Calculated properties

PdAu (space group I41/amd) by r²SCAN => magnetic moment per formula unit 0.00 μB
FePt2Mn (space group Pmmm) by GGA-PBEsol (remark: not the ground state) => magnetic moment per formula unit 7.00 μB